Simulation summary

crystal, symmetry, case, theory, remark, result
CuV3(PO4)4, Pm, -, r2SCAN+U, -, convex hull distance ΔE_hull 38 meV/atom; ρ 3.60 g/cc
non-crystalline SiO2, -, "magnesium interstitial, mean over sites, Fermi level at the valence band's top, against hcp Mg", r2SCAN, the same calculation in HSE06 failed its lab check; a learned potential made the glass, formation energy in charge state +2 -5.70 eV; formation energy in charge state +1 -2.36 eV; formation energy in charge state 0 1.68 eV
Zr5Rh2In4, Pbam, (130) surface, r2SCAN, -, E_surf 1.6 J/m²
Al7As3P2S3, No. 26, -, r2SCAN+rVV10, -, modulus of elasticity in shear 33 GPa; modulus of elasticity in tension 85 GPa
HgCd2Te3, No. 36, at 300 K, r2SCAN+rVV10, -, κ_lat 0.82 W/(m K); phonon thermal conductivity of the isotopically pure crystal 0.82 W/(m K); phonon thermal conductivity κph in grains of size 100 nm 0.59 W/(m K); lattice component of thermal diffusivity 0.70 mm²/s; CV 1.17 MJ/(m³ K); anharmonic phonon line width in % of frequency (heat-capacity-weighted average) 5.5
BaNiRh2, No. 166, -, r2SCAN, -, real part of the dielectric constant at a wavelength of 633 nm -6.9; ε″(633 nm) 14
CsFe4HC13O13, Cc, -, r2SCAN+rVV10 shifted to the HSE06 gap, -, zero-frequency electronic refractive index 1.97; ε_inf 3.89; real part of the complex refractive index at 589 nm 2.10; birefringence in the long-wavelength limit 0.117; Δn(589 nm) 0.211; photon energy at which the direct absorption coefficient reaches 1 μm⁻¹ 2.68 eV
BAl4As4Sb, No. 44, -, LDA, doubtful, hole effective mass (harmonic mean over directions) 0.354 mₑ